{"compound": "C8H16N6S2", "space_group": "C2/c", "method": "r2SCAN+rVV10", "E_above_hull [meV/atom]": 187, "cohesive energy [eV/atom]": 4.26, "calculated density [g/cc]": 1.48}
{"compound": "Cd2GeSiP4", "space_group": "I-4", "method": "r2SCAN", "E_above_hull [meV/atom]": 0.0, "cohesive energy [eV/atom]": 3.26, "calculated density [g/cc]": 4.27}
{"compound": "Ba2YUS6", "space_group": "P2_1/c", "method": "r2SCAN+rVV10", "E_above_hull [meV/atom]": 0.0, "cohesive energy [eV/atom]": 5.56, "calculated density [g/cc]": 4.84, "formation energy with SOC [eV/atom]": -2.244}
{"compound": "Li2SrCaBi2", "space_group": "P-3m1", "method": "r2SCAN+rVV10", "E_above_hull [meV/atom]": 12, "cohesive energy [eV/atom]": 3.06, "calculated density [g/cc]": 5.69, "formation energy with SOC [eV/atom]": -0.952}
{"compound": "ZnSn2O5", "space_group": "Cmcm", "method": "r2SCAN", "E_above_hull [meV/atom]": 85, "cohesive energy [eV/atom]": 4.50, "calculated density [g/cc]": 6.08, "formation energy with SOC [eV/atom]": -1.720}
{"compound": "NaAcS2", "space_group": "I4_1/amd", "method": "r2SCAN+rVV10", "E_above_hull [meV/atom]": 0.0, "cohesive energy [eV/atom]": 4.89, "calculated density [g/cc]": 4.79, "formation energy with SOC [eV/atom]": -2.108}
{"compound": "Ga2Te2IBr", "space_group": "Cm", "method": "r2SCAN+rVV10", "E_above_hull [meV/atom]": 46, "cohesive energy [eV/atom]": 2.87, "calculated density [g/cc]": 4.70, "formation energy with SOC [eV/atom]": -0.527}
{"compound": "K2CoPd2O6", "space_group": "C2/m", "method": "r2SCAN+U", "E_above_hull [meV/atom]": 0.0, "calculated density [g/cc]": 4.96}
{"compound": "CaRu2O6", "space_group": "Pnma", "method": "r2SCAN", "E_above_hull [meV/atom]": 0.0, "cohesive energy [eV/atom]": 5.18, "calculated density [g/cc]": 5.38}
{"compound": "Ga4GeS7", "space_group": "Pc", "method": "r2SCAN", "E_above_hull [meV/atom]": 7, "cohesive energy [eV/atom]": 3.71, "calculated density [g/cc]": 3.45}
{"compound": "BTe", "space_group": "R-3m", "method": "r2SCAN+rVV10", "E_above_hull [meV/atom]": 130, "cohesive energy [eV/atom]": 4.27, "calculated density [g/cc]": 5.54, "formation energy with SOC [eV/atom]": 0.141}
{"compound": "Na10YbSn12", "space_group": "I-43m", "method": "r2SCAN", "E_above_hull [meV/atom]": 0.0, "cohesive energy [eV/atom]": 2.59, "calculated density [g/cc]": 4.33, "formation energy with SOC [eV/atom]": -0.329}
{"compound": "cadmium(II) oxide (CdO)", "space_group": "I4/mcm", "method": "r2SCAN", "E_above_hull [meV/atom]": 110, "cohesive energy [eV/atom]": 3.10, "calculated density [g/cc]": 6.21, "expt.": "CdO (Fm-3m): density = 8.15 g/cm³ (293 K, crystalline); CdO (rocksalt, Fm-3m): cohesive energy = 3.2 eV per atom"}
{"compound": "C14H10CuN6O4", "space_group": "Cc", "method": "r2SCAN+rVV10", "E_above_hull [meV/atom]": 262, "cohesive energy [eV/atom]": 5.18, "calculated density [g/cc]": 1.73}
{"compound": "NbS2F2", "space_group": "P-1", "method": "r2SCAN+rVV10", "E_above_hull [meV/atom]": 14, "cohesive energy [eV/atom]": 5.01, "calculated density [g/cc]": 3.91}
{"compound": "SrNdAuTe3", "space_group": "Cmcm", "method": "r2SCAN+rVV10", "remark": "4f levels left out", "E_above_hull [meV/atom]": 30, "calculated density [g/cc]": 7.19, "formation energy with SOC [eV/atom]": -1.389}
{"compound": "Ba2SrB2S6", "space_group": "C2/m", "method": "r2SCAN+rVV10", "E_above_hull [meV/atom]": 43, "cohesive energy [eV/atom]": 5.03, "calculated density [g/cc]": 3.50}
{"compound": "Cs4GeO4", "space_group": "P-1", "method": "r2SCAN", "E_above_hull [meV/atom]": 0.0, "cohesive energy [eV/atom]": 3.75, "calculated density [g/cc]": 4.97}
{"compound": "Lu2Cu(SO4)2(TeO3)2", "space_group": "P-1", "method": "r2SCAN", "E_above_hull [meV/atom]": 0.0, "cohesive energy [eV/atom]": 4.95, "calculated density [g/cc]": 5.38, "formation energy with SOC [eV/atom]": -1.954}
{"compound": "SnClF3", "space_group": "R-3", "method": "r2SCAN+rVV10", "E_above_hull [meV/atom]": 77, "cohesive energy [eV/atom]": 3.73, "calculated density [g/cc]": 3.72, "formation energy with SOC [eV/atom]": -2.242}
{"compound": "RbGdNiO3", "space_group": "Cmcm", "method": "r2SCAN+U", "E_above_hull [meV/atom]": 146, "calculated density [g/cc]": 5.56}
{"compound": "Cu3Mn2O8", "space_group": "P-1", "method": "r2SCAN+U", "E_above_hull [meV/atom]": 190, "calculated density [g/cc]": 4.72}
{"compound": "Sr6SbAs2I3", "space_group": "C2/m", "method": "r2SCAN+rVV10", "E_above_hull [meV/atom]": 7, "cohesive energy [eV/atom]": 3.74, "calculated density [g/cc]": 4.44, "formation energy with SOC [eV/atom]": -1.652}
{"compound": "CaAg3Cl6", "space_group": "P-1", "method": "r2SCAN+rVV10", "E_above_hull [meV/atom]": 62, "cohesive energy [eV/atom]": 3.20, "calculated density [g/cc]": 3.91}
{"compound": "Na2TlReCl8", "space_group": "P2/m", "method": "r2SCAN+rVV10", "E_above_hull [meV/atom]": 78, "cohesive energy [eV/atom]": 3.24, "calculated density [g/cc]": 3.88, "formation energy with SOC [eV/atom]": -1.301}
{"compound": "Rb2CaVCl6", "space_group": "Fm-3m", "method": "r2SCAN+U+rVV10", "E_above_hull [meV/atom]": 20, "calculated density [g/cc]": 2.90}
{"compound": "Cs2CaMnF6", "space_group": "Fm-3m", "method": "r2SCAN+U", "E_above_hull [meV/atom]": 0.0, "calculated density [g/cc]": 4.56}